Calculated properties

Task: estimate the r²SCAN with HSE06 band edges result for interstitial O in tetragonal scheelite BiVO4 [I41/a] (in the growth that favours it most).
Answer: energy of formation for net charge +4 with the electron chemical potential at the VBM 1.41 eV, energy of formation for net charge +2 with the electron chemical potential at the VBM 1.12 eV, energy of formation for net charge +1 with the electron chemical potential at the VBM 2.08 eV, energy of formation for net charge 0 with the electron chemical potential at the VBM 2.65 eV and energy of formation for net charge -2 with the electron chemical potential at the VBM 5.82 eV

Q: What does r²SCAN+rVV10 with HSE06 band edges give for an orthorhombic BaTiO3 (100)/BiCuS2 (001) heterostructure?
A: The ΔEc (BaTiO3 relative to BiCuS2) is 2.17 eV.

Task: estimate the DFT (r2SCAN) result for tetragonal RhAgSn4 [I4/mcm, tetragonal].
Answer: Vzz at the Rh nucleus -2.66 ×10²¹ V/m², EFG asymmetry parameter η at the Rh site 0.00, Vzz at the Ag nucleus -7.67 ×10²¹ V/m², EFG asymmetry parameter η at the Ag site 0.00, Vzz at the Sn nucleus 6.92 ×10²¹ V/m² and EFG asymmetry parameter η at the Sn site 0.61

Task: estimate the DFT (r2SCAN) result for BaGeTe2 [R-3m].
Answer: D_calc 5.499 g/cm3, average nearest-neighbour interatomic distance 3.195 Å, unit-cell edge length a 4.598 Å, lattice parameter c 23.01 Å and mean Ba-site bond distance (CN = 6) 3.463 Å

Q: What does DFT (r2SCAN) give for the orthorhombic In2Ga3PAs4 (010) surface [Imm2, orthorhombic] (10.2 Å thick)?
A: The surface energy σ is 0.68 J/m².

Task: estimate the EAM (force field) result for cubic TiTaMo2 [F-43m, cubic].
Answer: Voigt–Reuss–Hill shear modulus 84.54 GPa, VRH-averaged elastic modulus E 223.4 GPa, c11 296.0 GPa, c12 163.9 GPa, c44 99.72 GPa and ν (Hill average) 0.321

Q: What does DFT (r2SCAN) give for BaSrMg2F8 [I-4] (remark: signs depend on the cell's orientation)?
A: The ionic contribution to the Pockels coefficient r51 is 0.35 pm/V, the ionic contribution to the Pockels coefficient r13 is 0.18 pm/V, the ionic contribution to the Pockels coefficient r41 is 0.04 pm/V and the ionic contribution to the Pockels coefficient r63 is 0.04 pm/V.

Task: estimate the DFT (r2SCAN) result for tetragonal YScV2O8 [I-4m2, tetragonal].
Answer: centroid of the Y-projected phonon DOS 194 1/cm, centroid of the Sc-projected phonon DOS 213 1/cm, centroid of the V-projected phonon DOS 429 1/cm and centroid of the O-projected phonon DOS 431 1/cm

Q: What does DFT (PBEsol) give for tetragonal Be2CuAlTe4 [I-42m, tetragonal] (under 3 GPa)?
A: The static dielectric constant κ is 9.9.

Q: What does MS2 give for tetragonal La4Cu6ZnCdSn8 [I-42m, tetragonal]?
A: The volume is 21.5 A^3/atom.

Q: What does DFT (r2SCAN) give for SrPd5Sn2 [Immm]?
A: The σ_abs/V for a small spherical nanoparticle in water at λ = 400–700 nm is 24 μm²/μm³ and the σ_abs/V for a small spherical nanoparticle in water at λ = 700–1350 nm is 5.6 μm²/μm³.

Q: What does DFT (r2SCAN) give for tetragonal Pd7AuGe2 [I4/mmm, tetragonal]?
A: The shear modulus μ is 47.5 GPa, the modulus of elasticity is 130 GPa, the Poisson's ratio is 0.37, the D_calc is 11.3 g/cm3, the B is 162 GPa and the universal anisotropy index A^U is 0.30.

Task: estimate the DFT (r2SCAN) result for Sc3Ir2Ga3 [P-62m].
Answer: bulk elastic modulus 106 GPa

Q: What does r²SCAN+rVV10 give for trigonal W3MoSe2Te6 [P3m1, trigonal] (uniaxial strain ∥ [1-100]: -1.2%)?
A: The volume is 24.1 A^3/atom.

Task: estimate the DFT (r2SCAN) result for rhombohedral GaTi3VSe8 [R3m, rhombohedral].
Answer: gallium 4s density of states at the Fermi energy per eV per gallium atom 0.008, gallium 4p density of states at the Fermi energy per eV per gallium atom 0.025, titanium 3d density of states at the Fermi energy per eV per titanium atom 0.65, vanadium 3d density of states at the Fermi energy per eV per vanadium atom 0.054 and selenium 4p density of states at the Fermi energy per eV per selenium atom 0.042

Task: estimate the DFT (PBEsol) result for rhombohedral Mg3CoO6 [R-3, rhombohedral] (remark: doubtful: the cells may be in different spin or electronic states, so their differences needn't come from the stated change).
Answer: D(E) averaged from about 0.4 eV below to about 0.4 eV above EF 0.606 states/eV per atom